DFT results

We ran DFT (r2SCAN) on SrPt<sub>5</sub>P<sub>2</sub> (space group Immm) and found that its L* (CIELAB colour) is 73, its CIE a* is 1, its CIELAB b* is 1 and its C*<sub>ab</sub> is 2.
We ran DFT (r2SCAN) on NiPtCuIn (space group F-43m) and found that its L* (CIELAB colour) is 81, its CIE a* is -1, its CIELAB b* is 7 and its C*<sub>ab</sub> is 7.
When Sc<sub>6</sub>C<sub>2</sub>O<sub>3</sub>N (space group C2/m) is calculated with DFT (r2SCAN), the L* (CIELAB colour) is 57, the CIE a* is -5, the CIELAB b* is -6 and the C*<sub>ab</sub> is 8.
We ran DFT (r2SCAN) on Ag<sub>7</sub>ZnGa<sub>2</sub>Sn<sub>2</sub> (space group Cmmm) and found that its L* (CIELAB colour) is 89, its CIE a* is 0.00, its CIELAB b* is 0.00 and its C*<sub>ab</sub> is 1.
We ran DFT (r2SCAN) on Zr₃AuN (space group Pm3̄m) and found that its L* (CIELAB colour) is 78, its CIE a* is -1, its CIELAB b* is -3 and its C*<sub>ab</sub> is 4.
We ran DFT (r2SCAN) on Ni<sub>2</sub>AgIn<sub>2</sub> (space group P4/mbm) and found that its L* (CIELAB colour) is 79, its CIE a* is -2, its CIELAB b* is 5 and its C*<sub>ab</sub> is 5.
We ran r2SCAN+rVV10 on La<sub>4</sub>C<sub>2</sub>Se (space group R-3m) and found that its L* (CIELAB colour) is 71, its CIE a* is -8, its CIELAB b* is 12 and its C*<sub>ab</sub> is 14.
We ran DFT (r2SCAN) on Ni<sub>2</sub>PtAl (space group P4/mmm) and found that its L* (CIELAB colour) is 84, its CIE a* is -1, its CIELAB b* is 2 and its C*<sub>ab</sub> is 2.
We ran DFT (r2SCAN) on BaSi6 (space group Im-3m) and found that its L* (CIELAB colour) is 64, its CIE a* is 0.00, its CIELAB b* is -15 and its C*<sub>ab</sub> is 15.
We ran DFT (r2SCAN) on Ta<sub>2</sub>VIr (space group Fm-3m) and found that its L* (CIELAB colour) is 84, its CIE a* is 1, its CIELAB b* is 2 and its C*<sub>ab</sub> is 2.
When Ba2CuPtO6 (space group P-3m1) is calculated with r2SCAN+U, the L* (CIELAB colour) is 55, the CIE a* is -6, the CIELAB b* is 5 and the C*<sub>ab</sub> is 8.
We ran DFT (r2SCAN) on La<sub>4</sub>Mg<sub>3</sub>Ga (space group P4/mmm) and found that its L* (CIELAB colour) is 81, its CIE a* is 0.00, its CIELAB b* is 1 and its C*<sub>ab</sub> is 1.
When YPdZn (space group Cmcm) is calculated with DFT (r2SCAN), the L* (CIELAB colour) is 81, the CIE a* is -1, the CIELAB b* is 17 and the C*<sub>ab</sub> is 17.
When La2MgZn4Si3 (space group P-4m2) is calculated with DFT (r2SCAN), the L* (CIELAB colour) is 78, the CIE a* is -1, the CIELAB b* is -2 and the C*<sub>ab</sub> is 2.
We ran DFT (r2SCAN) on MgZr<sub>6</sub>Sb<sub>2</sub> (space group P-62m) and found that its L* (CIELAB colour) is 77, its CIE a* is 0.00, its CIELAB b* is 6 and its C*<sub>ab</sub> is 6.
We ran r2SCAN+rVV10 on Sr<sub>2</sub>SnBiN (space group P4/mmm) and found that its L* (CIELAB colour) is 77, its CIE a* is 4, its CIELAB b* is 4 and its C*<sub>ab</sub> is 6.
We ran DFT (r2SCAN) on PuNi<sub>4</sub>Cd (space group F-43m) and found that its L* (CIELAB colour) is 80, its CIE a* is 1, its CIELAB b* is 6 and its C*<sub>ab</sub> is 6.
We ran DFT (r2SCAN) on MgAl<sub>11</sub> (space group P6/mmm) and found that its L* (CIELAB colour) is 97, its CIE a* is 0.00, its CIELAB b* is 0.00 and its C*<sub>ab</sub> is 0.00.
We ran DFT (r2SCAN) on antiperovskite AgFe₃N and found that its L* (CIELAB colour) is 75, its CIE a* is 5, its CIELAB b* is 2 and its C*<sub>ab</sub> is 5.
When Mg4AgAu3 (space group R-3m) is calculated with DFT (r2SCAN), the L* (CIELAB colour) is 94, the CIE a* is 0.00, the CIELAB b* is 0.00 and the C*<sub>ab</sub> is 0.00.
We ran DFT (r2SCAN) on LaY3B24 (space group P4/mmm) and found that its L* (CIELAB colour) is 46, its CIE a* is -7, its CIELAB b* is -22 and its C*<sub>ab</sub> is 23.
When CeNi<sub>3</sub> (space group P6<sub>3</sub>/mmc) is calculated with DFT (r2SCAN), the L* (CIELAB colour) is 83, the CIE a* is 0.00, the CIELAB b* is 3 and the C*<sub>ab</sub> is 3.
When BaCaPd (space group P2<sub>1</sub>/m) is calculated with DFT (r2SCAN), the L* (CIELAB colour) is 76, the CIE a* is -1, the CIELAB b* is 15 and the C*<sub>ab</sub> is 15.
We ran DFT (r2SCAN) on Hf3Rh4Zn (space group P4/mmm) and found that its L* (CIELAB colour) is 67, its CIE a* is 2, its CIELAB b* is -3 and its C*<sub>ab</sub> is 4.